Computed values

Crystal	Symmetry	System	Method	Remark	Result
KH2PO2	C2/c	-	r2SCAN+rVV10	-	bulk modulus B 22 GPa
Sc₆Ga₂Al	#189	-	r²SCAN	-	ħω_p (intraband, unscreened) 2.96 eV; minimum Drude plasma frequency over polarization directions 1.40 eV; position of the lowest plasmon resonance 14.07 eV; −ε′/ε″ (633 nm) 0.14; solar absorptance αs (opaque) 46 %; luminous transmittance of a 10 nm thick film 31 %
La₃Ni₃Ir	#63	-	r²SCAN	-	nearest-neighbour spacing d(Ni–Ni) 2.48 Å; dNN(Ni–Ir) 2.56 Å; dNN(La–Ni) 2.75 Å
Ba2(BO3)Br	P-3m1	F on O's site	r2SCAN with HSE06 band edges	further charges may be stable	number of unpaired electrons (q = +1) 0.00; number of unpaired electrons (q = 0) 1
ScSeF	P4/nmm	-	SCAN+rVV10	-	computed lowest direct band-gap energy E_dir 0.871 eV
Ir(001)/Al₂O₃(11−20) (corundum structure)	-	-	r2SCAN+rVV10	this method failed a lab check: a work of adhesion's change between two substrates	reversible work per unit area to separate the interface into two free surfaces 1.96 J m⁻²; work of adhesion (lesser of the work of separation and twice the metal surface energy) 1.96 J m⁻²; equilibrium wetting angle θeq 117 degrees
Li₂AcBSe₃S	#8	-	PBEsol	-	lowest q = 0 optical phonon frequency ν_opt (minus sign if imaginary) 78.27 cm^-1; orientationally averaged electronic relative permittivity εr,∞ 6.688; n∞ (orientational average) 2.586
PdMo₆Te₆	#5	-	r2SCAN+rVV10	-	bulk layer spacing d 8.04 Å; distance of closest approach between atoms of different layers 3.87 Å
ScTi2O5	Cc	-	r2SCAN+U shifted to the HSE06 gap	-	computed absorption edge offset above Eg 0.10 eV; E_onset (direct absorption, α = 10/μm) 1.72 eV; linear absorption coefficient (direct transitions, 589 nm) 15 per μm; theoretical maximum power conversion efficiency of a 0.5 μm thick solar cell from direct absorption 28.4 %
Mn₄O₇F	#1	-	r2SCAN+U	-	mean Bader atomic volume of manganese 6.9 Å3; mean Bader atomic volume of oxygen 11.0 Å3; mean Bader atomic volume of fluorine 10.4 Å3
Sc₅In₂Bi₂	#64	-	r2SCAN+rVV10	-	bulk resistivity times mean free path along the axis where the product is largest 112 ×10⁻¹⁶ Ω m²; transport spin polarization 57 %
Sc₃CuGaAl₂Ge₂	#38	-	r²SCAN	-	enthalpy of formation -0.68 eV per atom
MgHg₂BeTe₄	#115	-	HSE06	-	mass density 6.262 g/cm3; mean nearest-neighbour distance 2.695 Å; a 4.419 Å; unit-cell parameter c 12.83 Å; average nearest-neighbor distance at the 4-coordinate Be site 2.537 Å
Cu₂TiSb	#123	-	r²SCAN	-	σ_abs/V for a small spherical nanoparticle in water at λ = 400–700 nm 12 μm²/μm³; σ_abs/V for a small spherical nanoparticle in water at λ = 700–1350 nm 6.0 μm²/μm³
InSe on WTeS	-	-	r2SCAN+rVV10 with HSE06 band edges	this method failed a lab check: barrier for holes	Ev(WTeS) - Ev(InSe) 0.404 eV
Y₃Sc₇	#12	-	r²SCAN	-	Y-4d N(EF) per eV per Y atom 1.11; Sc-3d N(EF) per eV per Sc atom 0.95